## GaN, defect pair of a Zn-for-Ga substitution and the Ga vacancy (Zn_Ga–V_Ga)
DFT-r2SCAN results
remark: Zn_Ga–v_Ga(-4) may not be converged; Zn_Ga–v_Ga can rearrange into a lower defect
lowest obtained energy ΔE_min at 4.5 Å defect spacing and charge -4, measured from the closest-pair configuration: -0.62 eV

## β-Ga₂O₃, defect pair of a S-for-O substitution and a Zn-for-Ga substitution (S_O–Zn_Ga)
DFT-r2SCAN results
lowest obtained energy ΔE_min at 3.3 Å defect spacing and charge -1, measured from the closest-pair configuration: 0.24 eV
lowest obtained energy ΔE_min at 3.55 Å defect spacing and charge -1, measured from the closest-pair configuration: 0.23 eV
lowest obtained energy ΔE_min at 4.29 Å defect spacing and charge -1, measured from the closest-pair configuration: 0.32 eV
lowest obtained energy ΔE_min at 4.49 Å defect spacing and charge -1, measured from the closest-pair configuration: 0.27 eV

## cubic Y2O3 (Ia-3), F on O's site next to Zr on Y's site
DFT-r2SCAN results
lowest obtained energy ΔE_min at 4.97 Å defect spacing and charge +2, measured from the closest-pair configuration: -0.17 eV
lowest obtained energy ΔE_min at 5.23 Å defect spacing and charge +2, measured from the closest-pair configuration: -0.14 eV

## diamond cubic Si (Fd-3m), As on Si's site next to C on Si's site
DFT-r2SCAN results
lowest obtained energy ΔE_min at 3.85 Å defect spacing and charge +1, measured from the closest-pair configuration: -0.58 eV
lowest obtained energy ΔE_min at 4.52 Å defect spacing and charge +1, measured from the closest-pair configuration: -0.58 eV
lowest obtained energy ΔE_min at 5.45 Å defect spacing and charge +1, measured from the closest-pair configuration: -0.58 eV

## monoclinic HfO₂ (No. 14), defect pair of an Al-for-Hf substitution and a Nb-for-Hf substitution (Al_Hf–Nb_Hf)
DFT-r2SCAN results
lowest obtained energy ΔE_min at 4.54 Å defect spacing and charge 0, measured from the closest-pair configuration: 0.24 eV